First-principles data

Sn4Si5Ge in Imm2 by r2SCAN meta-GGA => highest phonon frequency at q = 0 for the cell used in the calculation 426.8 cm-1, mixing enthalpy with respect to Imm2 Sn2Si3 and Imm2 Sn2Ge3 3.110 meV atom⁻¹
calcium carbide in P42/mnm by GGA-PBEsol => highest phonon frequency at q = 0 for the cell used in the calculation 1907 cm-1
Ti2RuSi2 in C2/m by GGA-PBEsol => highest phonon frequency at q = 0 for the cell used in the calculation 513.3 cm-1
BePbCd2S4 in I-42m by HSE06 hybrid DFT => highest phonon frequency at q = 0 for the cell used in the calculation 482.7 cm-1
anatase-type zirconia by SevenNet-l3i5 (machine-learned potential) => highest phonon frequency at q = 0 for the cell used in the calculation 769.5 cm-1
BaSrTlTaO6 in F-43m by GGA-PBEsol => highest phonon frequency at q = 0 for the cell used in the calculation 823.7 cm-1
Zr4AuIn in P2/m by MACE-MPA-0 (machine-learned potential) => highest phonon frequency at q = 0 for the cell used in the calculation 170.7 cm-1
YLuNi2Sb2 in P-4m2 by r2SCAN meta-GGA => highest phonon frequency at q = 0 for the cell used in the calculation 211.8 cm-1, mixing enthalpy with respect to F-43m YNiSb and F-43m LuNiSb 3.234 meV atom⁻¹
SrBiAsO6 in P312 by GGA-PBEsol => highest phonon frequency at q = 0 for the cell used in the calculation 638.6 cm-1, mixing enthalpy with respect to P-31m SrBi2O6 and P-31m SrAs2O6 24.85 meV atom⁻¹
CsRbAu2F8 in Imm2 by r2SCAN meta-GGA => highest phonon frequency at q = 0 for the cell used in the calculation 590.1 cm-1
AlIn3N2PAs in P1 by GGA-PBEsol => highest phonon frequency at q = 0 for the cell used in the calculation 644.2 cm-1, mixing enthalpy with respect to I-4 In4N2PAs and I-4 Al4N2PAs -5.484 meV atom⁻¹
Y6InBiC2 in Fm-3m by GGA-PBEsol => highest phonon frequency at q = 0 for the cell used in the calculation 469.3 cm-1, isotropic Poisson ratio (VRH) 0.202, longitudinal sound velocity v_l (polycrystalline) 5.145 km s⁻¹, polycrystalline shear wave velocity 3.145 km s⁻¹, Debye temperature derived from elastic moduli 364.1 K